First-principles data

At the DFT (r2SCAN) level, La8Ir24Ga15Bi (Cmm2) shows a total spin moment per formula unit of 0.00 μB.
At the DFT (r2SCAN) level, HgTiTe2 (P63/mmc) shows a total spin moment per formula unit of 0.00 μB.
According to optB86b-vdW, CsSrBr3 (P4/mbm) has a total spin moment per formula unit of 0.00 μB.
At the r2SCAN+rVV10 level, RbF·2H2O (No. 140) shows a total spin moment per formula unit of 0.00 μB.
At the optB86b-vdW+SOC level, MnFeSi4 (P4/mmm) shows a total spin moment per formula unit of 0.44 μB.
According to DFT (r2SCAN), CaFe4Al8 (No. 139) has a total spin moment per formula unit of 7.87 μB.
At the DFT-LDA level, FeCuBC (No. 38) (remark: not the ground state) shows a total spin moment per formula unit of 0.00 μB.
At the r2SCAN+U level, Bi2FeCrO6 (No. 146) shows a total spin moment per formula unit of 2.0 μB.
According to DFT (PBEsol), Mn2FeRh2CoAl2 (No. 115) (remark: another spin order may be lower) has a total spin moment per formula unit of 7.02 μB.
At the DFT (r2SCAN) level, PtAu3Ga2 (No. 36) shows a total spin moment per formula unit of 0.00 μB.
At the DFT-LDA level, FeCoPdNi (Pmmm) (remark: another spin order may be lower) shows a total spin moment per formula unit of 5.39 μB.
According to DFT (r2SCAN), Cu3Co2Ni (No. 164) (remark: another spin order may be lower) has a total spin moment per formula unit of 3.97 μB.